Calculated properties

When C<sub>10</sub>H<sub>10</sub>N<sub>4</sub>O<sub>2</sub> (space group P-1) is calculated with HSE06 hybrid DFT, the calculated minimum direct energy gap is 3.22 eV and the calculated electronic band gap E<sub>g</sub> with SOC included is 3.18 eV.

We ran r2SCAN meta-GGA on Fe9Si (space group I41/a) and found that its formation energy from the elements is -0.10 eV per atom.

When TaMnFeAl (space group F-43m) is calculated with r2SCAN meta-GGA, the magnetization is 1.00 T and the spin polarisation at the Fermi level is 17 %.

When MgBe2S3 (space group Cc) is calculated with r2SCAN meta-GGA, the energy separation between the two highest valence bands is 0.02 eV.

When wurtzite cadmium sulfide (space group P6<sub>3</sub>mc) is calculated with r2SCAN meta-GGA, the mass density is 4.72 g/cm^3, the energy above the lowest-energy combination of other phases is -416 meV/atom and the cohesive energy is 2.82 eV per atom. As measured, CdS (P63mc) has a density of 4.82 g/cm³ (300 K) and a cohesive energy of 132 kcal/mol, or 2.86 eV per atom.

When the calcium manganese selenide CaMnSe<sub>2</sub> (space group R-3m) is calculated with r2SCAN meta-GGA, the pressure coefficient of the band gap dE_g/dP is -56.2 meV/GPa, the calculated derivative of the band gap with respect to ln V is 3.41 eV, the calculated hydrostatic deformation potential of the lowest direct gap (dE/d ln V) is 3.23 eV, the d(log moment)/d(log volume) is 0.12 and the bulk modulus B is 60.6 GPa.

When Hf2Pb (space group Cmcm) is calculated with r2SCAN meta-GGA, the softest optical mode frequency at q = 0 (negative if unstable) is 69.70 cm-1.

When the erbium platinum silicide ErPt<sub>2</sub>Si<sub>2</sub> (space group P4/nmm) is calculated with r2SCAN meta-GGA, the reflectivity at 450 nm is 36 %, the reflectivity at 550 nm is 41 %, the reflectivity at 633 nm is 47 % and the reflectivity at 650 nm is 48 %.

When F1 Se1 (space group P1) is calculated with r2SCAN+rVV10, the E_above_hull is 60 meV/atom, the cohesive energy is 2.88 eV per atom and the mass density is 3.74 g/cm^3.

We ran r2SCAN+rVV10 with HSE06 band edges on Pm-3m Ti3AlN(110) on Pnma LaRhO3(001) (remark: this method failed a lab check: a barrier's change between two metals on one substrate) and found that its n-type Schottky barrier height is 1.15 eV and its p-type Schottky barrier height is 0.99 eV.

When C<sub>16</sub>H<sub>28</sub>MnN<sub>10</sub>O<sub>10</sub> (space group P-1) is calculated with HSE06 hybrid DFT, the calculated minimum direct energy gap is 4.27 eV.

When the thallium cobalt niobium selenide TlCoNbSe<sub>3</sub> (space group P2<sub>1</sub>/m) is calculated with r2SCAN shifted to the HSE06 gap, the calculated optical absorption onset relative to E<sub>g</sub> is 0.07 eV, the 589 nm absorption coefficient due to k-conserving transitions is 24 per μm and the ideal solar conversion efficiency of a 0.5 micron thick PV cell without phonon-assisted absorption is 27.1 %.